DFT results

## AuCu₅Sn₂ (Amm2, no. 38)
DFT-PBEsol results
conventional cell volume (16 atoms): 235.7 Å³

## LiScIrSb (F4̄3m, no. 216)
DFT-HSE06 results
conventional cell volume: 260.8 Å³
number of formula units Z: 4
volume per atom: 16.30 Å³